Computed values

* GaAl2SnSe6 in No. 15: r²SCAN+rVV10 minimum Al–Se interatomic distance 2.32 angstrom, minimum Ga–Se interatomic distance 2.41 angstrom, minimum Sn–Se interatomic distance 2.77 angstrom
* CaMg9Al3 in No. 12: r2SCAN closest Al–Al contact distance 2.83 angstrom, minimum Mg–Al interatomic distance 2.83 angstrom, closest Mg–Mg contact distance 2.95 angstrom, minimum Ca–Mg interatomic distance 3.55 angstrom
* Co3NiB4 in No. 6: r2SCAN closest B–B contact distance 1.80 angstrom, minimum Co–B interatomic distance 2.07 angstrom, minimum Ni–B interatomic distance 2.07 angstrom
* Hf2Ti3As2 in No. 12: r2SCAN minimum Ti–As interatomic distance 2.56 angstrom, minimum Hf–As interatomic distance 2.76 angstrom
* Sr2CaGaO in No. 123: r²SCAN+rVV10 minimum Ca–O interatomic distance 2.31 angstrom, minimum Sr–O interatomic distance 2.60 angstrom, minimum Sr–Ga interatomic distance 3.47 angstrom
* CoNi4Rh4 in I4/mmm: r2SCAN minimum Co–Rh interatomic distance 2.51 angstrom, closest Ni–Ni contact distance 2.52 angstrom
* YRuO4 in No. 14: r2SCAN minimum Ru–O interatomic distance 1.88 angstrom, minimum Y–O interatomic distance 2.22 angstrom
* K3AgPu2O9 in No. 164: r²SCAN+U minimum Pu–O interatomic distance 1.93 angstrom, minimum Ag–O interatomic distance 2.31 angstrom, minimum K–O interatomic distance 2.95 angstrom